First-principles data

chromium manganese tin nitride CrMn6SnN2 (P4/mmm, no. 123) | r²SCAN | shear modulus G: 65.4 GPa | elastic modulus: 163 GPa | ν: 0.24 | mass density: 6.66 g/cm^3 | bulk modulus: 105 GPa | universal elastic anisotropy index: 0.08